Calculated properties

Compound & Symmetry & Functional & Result \\
\hline
hexagonal Sr2CoPdAs2 & P-6m2, No. 187 & PBEsol & unit cell volume 132.8 Å³; number of formula units Z 1; volume per atom 22.13 Å³ \\
monoclinic ZrTiSiGe & Pm, No. 6 & PBE & unit cell volume (8 atoms) 137.0 Å³ \\
half-Heusler TiPtGe & F-43m, No. 216 & SCAN+rVV10 & unit cell volume (Z = 4) 204.8 Å³ \\
tetragonal ZrPtPd2 & P4/mmm, No. 123 & r²SCAN & unit cell volume 64.43 Å³; number of atoms in the cell 4 \\
cubic In4AsP3 & P-43m, No. 215 & PBE & unit cell volume 217.6 Å³; number of formula units Z 1 \\
trigonal Cs2RbSn3I9 & P-3m1, No. 164 & PBE & unit cell volume (15 atoms) 741.6 Å³ \\
cubic HfPdAgCd & F-43m, No. 216 & vdW-DF-cx & unit cell volume 281.7 Å³; number of formula units Z 4 \\
tetragonal PdCu3 & I4/mmm, No. 139 & PBEsol & unit cell volume (Z = 2) 97.63 Å³; volume per atom 12.20 Å³ \\
Fe2SbAs3 & P21 & r²SCAN+rVV10 & unit cell volume 200.6 Å³; number of formula units Z 2; volume per atom 16.72 Å³ \\
RbSrBiCl6 & P-31c & r²SCAN+rVV10 & unit cell volume (18 atoms) 621.0 Å³ \\
tetragonal BePbZnCdS4 & I-4, No. 82 & PBEsol & unit cell volume 344.5 Å³; number of formula units Z 2 \\
BeZnGe2As4 & I-42m & r²SCAN+rVV10 & unit cell volume 333.3 Å³; number of formula units Z 2 \\
trigonal Sr2In2AlPb & P3m1, No. 156 & PBE & unit cell volume (6 atoms) 184.7 Å³ \\
Nb16N17 & Pmm2 & r²SCAN & unit cell volume (33 atoms) 355.4 Å³ \\
monoclinic GaRuNbO6 & P2_1, No. 4 & r²SCAN & unit cell volume 774.7 Å³; number of formula units Z 8; volume per atom 10.76 Å³ \\
tetragonal LaIrGe3 & I4mm, No. 107 & PET-OMAD-S (machine-learned potential) & unit cell volume (Z = 2) 194.7 Å³ \\
rhombohedral In2GaAl2Sb5 & R3m, No. 160 & HISS & unit cell volume (hexagonal axes) 928.7 Å³; number of atoms in the cell 30; volume per atom 30.96 Å³ \\
monoclinic SrLa2YSe4 & P2/m, No. 10 & r²SCAN+rVV10 & unit cell volume 218.2 Å³; number of formula units Z 1 \\
NiCdO4 & Imma & LDA & unit cell volume (24 atoms) 336.8 Å³ \\
TlSbS2 & P-1 & r²SCAN+rVV10 & unit cell volume 214.2 Å³; number of atoms in the cell 8 \\
rhombohedral AlNi & R-3m, No. 166 & r²SCAN+rVV10 & unit cell volume (hexagonal axes, 6 atoms) 72.72 Å³ \\
Ga8Se7S & P3m1 & LDA & unit cell volume 372.9 Å³; number of atoms in the cell 16 \\
orthorhombic mercury difluoride & Pnma, No. 62 & HSE06 & unit cell volume (Z = 4) 166.9 Å³ \\
rhombohedral ZnHfO3 & R3c, No. 161 & PBE & unit cell volume (hexagonal axes, 30 atoms) 353.1 Å³; volume per atom 11.77 Å³ \\
chalcopyrite MgSiN2 & I-42d & r²SCAN & unit cell volume 169.0 Å³; number of atoms in the cell 16; volume per atom 10.56 Å³ \\
xenotime-type scandium orthoarsenate & - & PET-MAD-S 1.6 (machine-learned potential) & unit cell volume (24 atoms) 277.7 Å³ \\
monoclinic Cs4Sb3Br3 & Cm, No. 8 & PBE & unit cell volume 970.0 Å³; number of formula units Z 2 \\
cubic ZrRu3C & Pm-3m, No. 221 & r²SCAN & unit cell volume 67.53 Å³; number of formula units Z 1; volume per atom 13.51 Å³ \\
tetragonal Fe8Co7Pt & P4/mmm, No. 123 & EAM (force field) & unit cell volume 183.1 Å³; number of formula units Z 1; volume per atom 11.44 Å³ \\
rhombohedral ZrTi4C5 & R-3m, No. 166 & r²SCAN & unit cell volume (hexagonal axes) 643.8 Å³; number of formula units Z 6; volume per atom 10.73 Å³ \\
trigonal Mg5ZnSTe5 & P3m1, No. 156 & r²SCAN & unit cell volume (Z = 1) 371.0 Å³; volume per atom 30.91 Å³ \\
monoclinic Zr3TiNi4In2Sb2 & C2, No. 5 & PBEsol & unit cell volume 436.5 Å³; number of formula units Z 2; volume per atom 18.19 Å³ \\